Within r2SCAN, monoclinic ScAu8Ga2 [C2/m, no. 12] is found to have a 3d orbital population per Sc atom (occupied states) of 1.9, an occupied Sc 3d band centre relative to E_F of -3.09 eV, a 5d orbital population per Au atom (occupied states) of 9.7, an occupied Au 5d band centre relative to E_F of -4.90 eV, a 4s orbital population per Ga atom (occupied states) of 1.4 and an occupied Ga 4s band centre relative to E_F of -6.66 eV. Within r2SCAN, Ba7H12At2 [P-6] is found to have a 5p orbital population per Ba atom (occupied states) of 6.0, a centroid of the occupied Ba 5p PDOS (E_VBM = 0) of -11.86 eV, a 1s orbital population per H atom (occupied states) of 1.6, a centroid of the occupied H 1s PDOS (E_VBM = 0) of -1.02 eV, a 6p orbital population per At atom (occupied states) of 5.7 and a centroid of the occupied At 6p PDOS (E_VBM = 0) of -2.01 eV. orthorhombic Ca2GaGe3 [Fmmm, no. 69] was studied in r2SCAN, where its 4p orbital population per Ge atom (occupied states) equals 3.2 and its occupied Ge 4p band centre relative to E_F equals -3.17 eV. tetragonal Ag2CuSiSe4 [I-4, no. 82] was studied in r2SCAN, where its 4d orbital population per Ag atom (occupied states) equals 9.8, its occupied Ag 4d band centre relative to E_F equals -3.53 eV, its 3d orbital population per Cu atom (occupied states) equals 9.7, its occupied Cu 3d band centre relative to E_F equals -2.02 eV, its 3p orbital population per Si atom (occupied states) equals 2.3 and its 4p orbital population per Se atom (occupied states) equals 4.7. Sc2FeIr9 [P4/mmm] was studied in r2SCAN, where its 3d orbital population per Sc atom (occupied states) equals 2.0, its occupied Sc 3d band centre relative to E_F equals -2.82 eV, its 3d orbital population per Fe atom (occupied states) equals 6.5, its occupied Fe 3d band centre relative to E_F equals -3.59 eV, its 5d orbital population per Ir atom (occupied states) equals 7.9 and its occupied Ir 5d band centre relative to E_F equals -3.13 eV. Within r2SCAN+rVV10, orthorhombic SrAl4Se7 [Pmn21, no. 31] is found to have a 3p orbital population per Al atom (occupied states) of 1.7, a 4p orbital population per Se atom (occupied states) of 4.7 and a centroid of the occupied Se 4p PDOS (E_VBM = 0) of -1.96 eV. rhombohedral Sc4CoPt2Zn [R-3m, no. 166] was studied in r2SCAN, where its 3d orbital population per Zn atom (occupied states) equals 9.9 and its occupied Zn 3d band centre relative to E_F equals -7.52 eV. Within r2SCAN, orthorhombic CaAgAuAl2 [Imm2, no. 44] is found to have a 4d orbital population per Ag atom (occupied states) of 9.8, an occupied Ag 4d band centre relative to E_F of -5.40 eV, a 5d orbital population per Au atom (occupied states) of 9.7, an occupied Au 5d band centre relative to E_F of -5.20 eV, a 3p orbital population per Al atom (occupied states) of 2.6 and an occupied Al 3p band centre relative to E_F of -2.95 eV. Within r2SCAN+rVV10, AuGa5Te8 [P-42m] is found to have a 5d orbital population per Au atom (occupied states) of 9.8, a centroid of the occupied Au 5d PDOS (E_VBM = 0) of -3.80 eV, a 4s orbital population per Ga atom (occupied states) of 1.2, a centroid of the occupied Ga 4s PDOS (E_VBM = 0) of -7.47 eV, a 4p orbital population per Ga atom (occupied states) of 1.9 and a 5s orbital population per Te atom (occupied states) of 1.7. Within r2SCAN, tetragonal CaSc2GaO [P4/mmm, no. 123] is found to have a 3d orbital population per Sc atom (occupied states) of 1.8, an occupied Sc 3d band centre relative to E_F of -2.15 eV, a 4s orbital population per Ga atom (occupied states) of 1.4, an occupied Ga 4s band centre relative to E_F of -6.50 eV, a 4p orbital population per Ga atom (occupied states) of 3.1 and an occupied Ga 4p band centre relative to E_F of -1.94 eV. monoclinic NiPSe [P21/c, no. 14] was studied in r2SCAN, where its 3d orbital population per Ni atom (occupied states) equals 8.7, its occupied Ni 3d band centre relative to E_F equals -2.98 eV, its 3p orbital population per P atom (occupied states) equals 3.4, its occupied P 3p band centre relative to E_F equals -4.48 eV, its 4p orbital population per Se atom (occupied states) equals 4.3 and its occupied Se 4p band centre relative to E_F equals -4.54 eV. Within r2SCAN, tetragonal HfTiSnO6 [P42nm, no. 102] is found to have a 5p orbital population per Sn atom (occupied states) of 0.8, a centroid of the occupied Sn 5p PDOS (E_VBM = 0) of -4.30 eV, a 2p orbital population per O atom (occupied states) of 5.0 and a centroid of the occupied O 2p PDOS (E_VBM = 0) of -2.55 eV. hexagonal Cs6TiS4 [P63mc, no. 186] was studied in r2SCAN+rVV10, where its 5p orbital population per Cs atom (occupied states) equals 6.0, its centroid of the occupied Cs 5p PDOS (E_VBM = 0) equals -10.77 eV, its 3d orbital population per Ti atom (occupied states) equals 2.7, its centroid of the occupied Ti 3d PDOS (E_VBM = 0) equals -2.82 eV, its 3p orbital population per S atom (occupied states) equals 5.2 and its centroid of the occupied S 3p PDOS (E_VBM = 0) equals -3.54 eV. C7H12Cl2O [P-1] was studied in r2SCAN+rVV10, where its 3p orbital population per Cl atom (occupied states) equals 5.1 and its centroid of the occupied Cl 3p PDOS (E_VBM = 0) equals -2.85 eV. rhombohedral BaPd4CuSb2 [R-3m, no. 166] was studied in r2SCAN, where its 5p orbital population per Ba atom (occupied states) equals 6.0, its occupied Ba 5p band centre relative to E_F equals -13.63 eV, its 4d orbital population per Pd atom (occupied states) equals 9.4, its occupied Pd 4d band centre relative to E_F equals -3.07 eV, its 3d orbital population per Cu atom (occupied states) equals 9.8 and its occupied Cu 3d band centre relative to E_F equals -2.21 eV. Within r2SCAN, tetragonal Sr2Ga7Sn [P-4m2, no. 115] is found to have a 4s orbital population per Ga atom (occupied states) of 1.1, an occupied Ga 4s band centre relative to E_F of -6.64 eV, a 4p orbital population per Ga atom (occupied states) of 2.3, an occupied Ga 4p band centre relative to E_F of -3.52 eV, a 5s orbital population per Sn atom (occupied states) of 1.3 and an occupied Sn 5s band centre relative to E_F of -7.64 eV. rhombohedral Y2SnI2 [R-3m, no. 166] was studied in r2SCAN+rVV10, where its 4d orbital population per Y atom (occupied states) equals 1.9, its centroid of the occupied Y 4d PDOS (E_VBM = 0) equals -2.56 eV, its 5s orbital population per Sn atom (occupied states) equals 1.4, its centroid of the occupied Sn 5s PDOS (E_VBM = 0) equals -7.05 eV, its 5p orbital population per Sn atom (occupied states) equals 3.3 and its centroid of the occupied Sn 5p PDOS (E_VBM = 0) equals -1.40 eV. tetragonal Ba2Sr2Sb2S [I4/mmm, no. 139] was studied in r2SCAN+rVV10, where its 3p orbital population per S atom (occupied states) equals 5.4 and its centroid of the occupied S 3p PDOS (E_VBM = 0) equals -3.41 eV. Within r2SCAN, CaPtInGa [C2/m] is found to have a 5d orbital population per Pt atom (occupied states) of 9.1, an occupied Pt 5d band centre relative to E_F of -3.53 eV, a 5s orbital population per In atom (occupied states) of 1.2, an occupied In 5s band centre relative to E_F of -5.82 eV, a 5p orbital population per In atom (occupied states) of 2.4 and an occupied In 5p band centre relative to E_F of -2.99 eV. Y2PdGa6 [Fm-3m] was studied in r2SCAN, where its 4p orbital population per Ga atom (occupied states) equals 2.1 and its occupied Ga 4p band centre relative to E_F equals -3.70 eV. Zr6Ir7Ga16 [Fm-3m] was studied in r2SCAN, where its 4p orbital population per Ga atom (occupied states) equals 2.2 and its occupied Ga 4p band centre relative to E_F equals -3.91 eV. tetragonal Y2HfIr4Si3 [P-4m2, no. 115] was studied in r2SCAN, where its 4d orbital population per Y atom (occupied states) equals 2.0, its occupied Y 4d band centre relative to E_F equals -2.95 eV, its 5d orbital population per Hf atom (occupied states) equals 3.1, its occupied Hf 5d band centre relative to E_F equals -3.18 eV, its 5d orbital population per Ir atom (occupied states) equals 8.1 and its occupied Ir 5d band centre relative to E_F equals -3.43 eV. monoclinic RbTl3Br6 [P21/c, no. 14] was studied in r2SCAN+rVV10, where its 4p orbital population per Rb atom (occupied states) equals 6.0, its centroid of the occupied Rb 4p PDOS (E_VBM = 0) equals -9.54 eV, its 6s orbital population per Tl atom (occupied states) equals 1.7, its centroid of the occupied Tl 6s PDOS (E_VBM = 0) equals -3.83 eV, its 6p orbital population per Tl atom (occupied states) equals 1.0 and its 4p orbital population per Br atom (occupied states) equals 5.4. Within r2SCAN, monoclinic AgScSi2O6 [C2/c, no. 15] is found to have a 2p orbital population per O atom (occupied states) of 5.1 and a centroid of the occupied O 2p PDOS (E_VBM = 0) of -3.63 eV. Within r2SCAN, orthorhombic Y3Mg2Au3Sn [Amm2, no. 38] is found to have a 5p orbital population per Sn atom (occupied states) of 3.5 and an occupied Sn 5p band centre relative to E_F of -2.56 eV. Within r2SCAN, Y2Pd4Au3 [C2/m] is found to have a 4d orbital population per Y atom (occupied states) of 1.9, an occupied Y 4d band centre relative to E_F of -3.11 eV, a 4d orbital population per Pd atom (occupied states) of 9.4, an occupied Pd 4d band centre relative to E_F of -2.73 eV, a 5d orbital population per Au atom (occupied states) of 9.7 and an occupied Au 5d band centre relative to E_F of -4.58 eV. Within r2SCAN, cubic Dy4CrGa12 [Im-3m, no. 229] is found to have a 5d orbital population per Dy atom (occupied states) of 2.4, an occupied Dy 5d band centre relative to E_F of -2.60 eV, a 3d orbital population per Cr atom (occupied states) of 5.0, an occupied Cr 3d band centre relative to E_F of -1.85 eV, a 4s orbital population per Ga atom (occupied states) of 1.1 and an occupied Ga 4s band centre relative to E_F of -6.23 eV. SrLaMnRuO6 [Pc] was studied in r2SCAN+U, where its 4d orbital population per Ru atom (occupied states) equals 5.6, its centroid of the occupied Ru 4d PDOS (E_VBM = 0) equals -4.82 eV, its 2p orbital population per O atom (occupied states) equals 5.0 and its centroid of the occupied O 2p PDOS (E_VBM = 0) equals -3.80 eV. triclinic Y2NpPuO8 [P-1, no. 2] was studied in r2SCAN+U, where its 4d orbital population per Y atom (occupied states) equals 1.1, its centroid of the occupied Y 4d PDOS (E_VBM = 0) equals -3.38 eV, its 6d orbital population per Np atom (occupied states) equals 1.5, its centroid of the occupied Np 6d PDOS (E_VBM = 0) equals -4.04 eV, its 5f orbital population per Np atom (occupied states) equals 3.6 and its centroid of the occupied Np 5f PDOS (E_VBM = 0) equals -1.60 eV. Within r2SCAN, NpN2 [Fm-3m] is found to have a 6d orbital population per Np atom (occupied states) of 1.7, an occupied Np 6d band centre relative to E_F of -4.21 eV, a 5f orbital population per Np atom (occupied states) of 3.7, an occupied Np 5f band centre relative to E_F of -1.87 eV, a 2p orbital population per N atom (occupied states) of 3.5 and an occupied N 2p band centre relative to E_F of -3.21 eV. Within r2SCAN, tetragonal MoNi9Ge2 [P4/mmm, no. 123] is found to have a 4d orbital population per Mo atom (occupied states) of 5.4, an occupied Mo 4d band centre relative to E_F of -3.89 eV, a 3d orbital population per Ni atom (occupied states) of 8.9, an occupied Ni 3d band centre relative to E_F of -2.39 eV, a 4s orbital population per Ge atom (occupied states) of 1.5 and an occupied Ge 4s band centre relative to E_F of -10.15 eV. rhombohedral Ra3Mo2O6N2 [R-3m, no. 166] was studied in r2SCAN, where its 4d orbital population per Mo atom (occupied states) equals 3.7, its centroid of the occupied Mo 4d PDOS (E_VBM = 0) equals -3.62 eV, its 2p orbital population per O atom (occupied states) equals 5.0, its centroid of the occupied O 2p PDOS (E_VBM = 0) equals -2.64 eV, its 2p orbital population per N atom (occupied states) equals 4.0 and its centroid of the occupied N 2p PDOS (E_VBM = 0) equals -0.96 eV.